DFT results

* perovskite barium metastannate: r2SCAN+D4 calculated band gap E_g 1.6 eV [experiment: band gap 3.1 eV (perovskite)]
* Ba2LaCu3O7 (P4mm): DFT-HSE06 calculated band gap E_g 0.8 eV
* Ag2Se (disilver selenide) (#62): DFT-HSE06 calculated band gap E_g 0.3 eV [experiment: Ag2Se (β): band gap 0.07 eV]
* SrMn5Cl12 (C2/m): r2SCAN+U+rVV10 calculated band gap E_g 4.0 eV
* Ac3SnSe2 (#164): r2SCAN+rVV10 calculated band gap E_g 0.0 eV
* α-quartz SiO2 (P3221): DFT-r2SCAN calculated band gap E_g 6.6 eV [experiment: band gap 9.0 eV (quartz, approximate)]
* TaBO4 (I41/amd): DD-r2SCANH with spin-orbit coupling calculated band gap E_g 6.0 eV
* LuTaO4 (P2/c): DFT-HSE06 calculated band gap E_g 6.0 eV
* TiNbCu3Al (#38), keeping the TiNbRu3Al lattice: DFT-r2SCAN calculated band gap E_g 0.0 eV
* ZrPtSe2Te2 (#164): HSE12 calculated band gap E_g 0.0 eV
* Sr2YTe3 (#12): r2SCAN+rVV10 calculated band gap E_g 0.0 eV
* Tl2CuPdF6 (I4/mmm): DFT-HSE06 calculated band gap E_g 3.2 eV
* V7Co (#139), (100) slab, film thickness 4.1 Å: DFT-r2SCAN calculated band gap E_g 0.0 eV
* K2AlInO4 (#10): DFT-PBEsol calculated band gap E_g 2.8 eV
* TlAlMo2O8 (P-3m1), on the lattice of CsAlMo2O8: DFT-PBEsol calculated band gap E_g 3.9 eV
* Sc4HfRu (#123): MS-B86bl calculated band gap E_g 0.0 eV